Within DFT (r2SCAN), hexagonal OsB2 is found to have a CIELAB lightness L* of 74, an a* coordinate in CIELAB color space of -2, a b* coordinate in CIELAB colour space of -3 and a C*_ab of 4.